DFT results

ZrOSe in P4/nmm; r²SCAN; cell volume V (6 atoms) 90.13 Å³
Co3Ni in Pm-3m; CHGNet 0.3.0 (machine-learned potential); cell volume (4 atoms) 43.44 Å³
Y3Pt2Sn4 in C2/m; r²SCAN; unit cell volume (Z = 2) 441.2 Å³; volume per atom 24.51 Å³
NaSr3SiS3 in P-42m; r²SCAN; cell volume (Z = 4) 860.8 Å³; volume per atom 26.90 Å³
TiCuAl3 in P3m1; PET-OMat-S (machine-learned potential); unit cell volume (Z = 1) 83.24 Å³
BiPaSe4 in P2/m; r²SCAN+rVV10; cell volume V 183.5 Å³; number of formula units Z 1
Ba2LaAg3O6 in P4/mmm; MACE-MPA-0 (machine-learned potential); unit cell volume 220.8 Å³; number of atoms in the cell 12
C16H14OS in Pc; r²SCAN+rVV10; cell volume 608.6 Å³; number of atoms in the cell 64; volume per atom 9.510 Å³
ε-Fe; PET-OMat-S (machine-learned potential); unit-cell volume (2 atoms) 20.40 Å³
Ba2CrNbO6 in Fm-3m; r²SCAN-L (remark: not the ground state); cell volume 523.5 Å³; number of formula units Z 4; volume per atom 13.09 Å³
Cd4SSe3 in P4/mmm; r²SCAN; unit cell volume 179.6 Å³; number of atoms in the cell 8
SrMgAuGe2 in I-4m2; r²SCAN+SOC; unit cell volume (Z = 2) 215.8 Å³